Simulation summary

crystal  space group  case  functional  remark  result
tetragonal SrCuF$_4$  No. 140  -  r2SCAN+D3(BJ)  -  highest spin moment of any atom 0.776 Bohr magnetons
trigonal Li$_{14}$Mn$_2$O$_9$  No. 147  (0001) in-plane biaxial strain of +1%  PBEsol  -  highest spin moment of any atom 3.792 Bohr magnetons; strain energy 0.802 meV per atom; half-trace of the in-plane stress tensor (compression negative) 1.379 GPa
trigonal Fe$_2$Si  No. 164  ferromagnetic (11$\bar{2}$0) planes stacked antiferromagnetically  PBEsol  doubtful: a label or description may not fit the structure that was computed  highest spin moment of any atom 2.520 Bohr magnetons; energy relative to the ferromagnetically initialized state 42.27 meV per Fe atom
rhombohedral Mn$_2$CrSnS$_6$  No. 146  -  r2SCAN+rVV10  -  highest spin moment of any atom 4.193 Bohr magnetons